{"compound": "FeB-type titanium monosilicide", "space_group": "Pnma", "method": "LAK", "cell volume V [Å³]": 119.7, "number of atoms in the cell": 8, "volume per atom [Å³]": 14.96}
{"compound": "YHf2Cu2", "space_group": "I4/mmm", "method": "r2SCAN", "cell volume V (10 atoms) [Å³]": 192.7}
{"compound": "BiGa3Se2Te4", "space_group": "R3m", "method": "rev-vdW-DF2", "cell volume V (hexagonal axes) [Å³]": 805.0, "number of atoms in the cell": 30}
{"compound": "Ca2Sb", "space_group": "I4/mmm", "method": "optB86b-vdW", "cell volume V [Å³]": 369.1, "number of atoms in the cell": 12, "volume per atom [Å³]": 30.76}
{"compound": "cubic perovskite BaNbO3", "space_group": "Pm-3m", "method": "PBEsol", "cell volume V [Å³]": 67.47, "number of formula units Z": 1}
{"compound": "nickel(IV) oxide", "space_group": "Pnnm", "method": "r2SCAN", "cell volume V (6 atoms) [Å³]": 51.12}
{"compound": "Mg7Zn2Fe21O39N", "space_group": "P1", "method": "r2SCAN", "cell volume V [Å³]": 746.9, "number of formula units Z": 1, "volume per atom [Å³]": 10.67}
{"compound": "TaZnGa2", "space_group": "P4/mmm", "method": "MS1", "cell volume V [Å³]": 60.83, "number of formula units Z": 1}
{"compound": "La4IrCd6Sn6", "space_group": "Im-3m", "method": "PBEsol", "cell volume V (34 atoms) [Å³]": 824.5}
{"compound": "Mg7Zn56GeO64", "space_group": "Cm", "method": "r2SCAN", "cell volume V (Z = 2) [Å³]": 3039}
{"compound": "In2SnO5", "space_group": "Cmcm", "method": "r2SCAN", "cell volume V (Z = 4) [Å³]": 452.5}
{"compound": "Ta2CAs", "space_group": "P63/mmc", "method": "r2SCAN", "cell volume V (Z = 2) [Å³]": 113.6}
{"compound": "TiCuSi", "space_group": "P-62m", "method": "r2SCAN", "cell volume V [Å³]": 123.0, "number of formula units Z": 3}
{"compound": "CsRbPdC2", "space_group": "P3m1", "method": "r2SCAN", "cell volume V [Å³]": 140.3, "number of atoms in the cell": 5, "volume per atom [Å³]": 28.07}
{"compound": "thallium indium sulfide", "space_group": "Cm", "method": "r²SCANh", "cell volume V (16 atoms) [Å³]": 453.0}
{"compound": "Li3RhO4", "space_group": "Cmmm", "method": "SevenNet-l3i5 (machine-learned potential)", "remark": "not the ground state", "cell volume V (16 atoms) [Å³]": 143.8}